Ba3Ca5 in P4mm was studied in r2SCAN, where its average QTAIM atomic volume of Ba equals 47.9 Å^3 and its average QTAIM atomic volume of Ca equals 53.4 Å^3.
C$_{10}$H$_{13}$Cl$_{3}$S$_{2}$Se in P-1 was studied in r²SCAN+rVV10, where its d$_{NN}$(C–H) equals 1.08 angstrom, its nearest-neighbour C–C distance equals 1.39 angstrom, its d$_{NN}$(C–S) equals 1.80 angstrom, its d$_{NN}$(Se–Cl) equals 2.29 angstrom and its d$_{NN}$(H–Cl) equals 2.54 angstrom.